Calculated properties

With r2SCAN, we obtain for AgAuCaGe2 [F222] a calculated electronic band gap of 0.0 eV. Calculations on Bi2MgYbK2 [P-4m2] with HSE06 yield a calculated electronic band gap of 1.1 eV. With r²SCAN+D3(BJ), we obtain for Ge2Sn3S4Se6 [P3m1] a calculated electronic band gap of 0.2 eV. Calculations on W5V5Si6 [Amm2] with r2SCAN yield a calculated electronic band gap of 0.0 eV. Calculations on HfTiCSb [P63mc] with HISS+SOC yield a calculated electronic band gap of 0.0 eV. Calculations on PdBaTe [F-43m] with r²SCAN0 yield a calculated electronic band gap of 2.4 eV. Calculations on Hf2GdLaO7 [Imma] with r2SCAN yield a calculated electronic band gap of 4.3 eV. Calculations on Ba2Sr3Ga2 [C2/m] with r2SCAN yield a calculated electronic band gap of 0.0 eV. With HSE06, we obtain for C10H10N2 [P21] a calculated electronic band gap of 3.8 eV. With PBE0, we obtain for SnCdPb2S4 [P4mm] (+1.5% biaxial strain parallel to (001)) a calculated electronic band gap of 1.1 eV. Calculations on Sm2SiO5 [C2/c] with r2SCAN (remark: 4f levels left out) yield a calculated electronic band gap of 5.3 eV. With HSE06, we obtain for MnCuTlTe2 [I-4m2] a calculated electronic band gap of 1.1 eV. Calculations on MgCu2Sr2O2Se2 [I4/mmm] (pressure: 4 GPa) with HSE06 yield a calculated electronic band gap of 2.7 eV. With r2SCAN, we obtain for Sr3RhSn2 [Pnma] a calculated electronic band gap of 0.0 eV. With HSE06, we obtain for Pb2Li2YCa [P-3m1] (in the CaYLi2Sn2 lattice) a calculated electronic band gap of 0.0 eV. Calculations on Ru3Pt2 [C2/m] with r2SCAN yield a calculated electronic band gap of 0.0 eV. With HSE06, we obtain for BaCo4InO7 [P1] a calculated electronic band gap of 1.8 eV. With r2SCAN, we obtain for Al2Cu2Sc [I4/mmm] a calculated electronic band gap of 0.0 eV. Calculations on YK2Cs3F9 [P-3m1] with HSE06 yield a calculated electronic band gap of 0.0 eV. Calculations on MoFe5 [P-62m] with optB88-vdW yield a calculated electronic band gap of 0.0 eV. Calculations on ThRbTe2Cl [P21/m] with HSE06 yield a calculated electronic band gap of 2.3 eV. Calculations on ordered Cs0.5K0.5Br0.5I0.5 [R3m] (uniaxial strain ε = -1% along [0001]) with DD-r²SCANH yield a calculated electronic band gap of 6.6 eV. Calculations on CdK2P2O6 [C2/m] with HSE06 yield a calculated electronic band gap of 5.2 eV. Calculations on CrLi2RbO4 [I-42m] ((001)-layered antiferromagnetic order) with HSE06 yield a calculated electronic band gap of 2.7 eV.